First-principles data

## TiCu₂Fr₂Te₄ (C222)
r2SCAN+rVV10 results
field gradient Vzz (Te): 13.7 ×10²¹ V/m²
field gradient's asymmetry (Te): 0.63

## VSiF6 (R-3)
r2SCAN+U results
field gradient Vzz (V): -0.26 ×10²¹ V/m²
field gradient's asymmetry (V): 0.00
quadrupole coupling size (V): 0.323 MHz
highest NQR line (V): 0.069 MHz
field gradient Vzz (Si): -0.121 ×10²¹ V/m²
field gradient's asymmetry (Si): 0.00